| crystal | space group | method | result |
|---|---|---|---|
| Ca2FeCrO5 | Pnma | r2SCAN+U | principal component of the electric field gradient at the chromium site 4.46 ×10²¹ V/m²; Cr quadrupolar asymmetry parameter ηQ 0.23; absolute value of eQV_zz/h at the chromium nucleus 16.2 MHz; highest nuclear quadrupole resonance frequency of chromium 8.17 MHz |
| film of rhombohedral Sb2Te3(0001) on orthorhombic Ag3PS4(010) | - | r2SCAN+rVV10 with HSE06 band edges | ΔEv (Sb2Te3 relative to Ag3PS4) 0.867 eV; ΔEc (Sb2Te3 relative to Ag3PS4) -1.22 eV |